Computed values

Q: What does r²SCAN give for Nb3 Ru1 Ta2 in Cmmm?
A: The reflectance (λ = 450 nm) is 58 %, the reflectance (λ = 550 nm) is 61 %, the reflectance (λ = 633 nm) is 63 % and the reflectance (λ = 650 nm) is 63 %.

Q: What does r²SCAN give for EuTiSbO6 in P312?
A: The hull distance is 24 meV/atom, the E<sub>coh</sub> is 5.58 eV/atom, the volumetric mass density is 5.97 g cm⁻³ and the SOC-corrected formation energy is -2.641 eV/atom.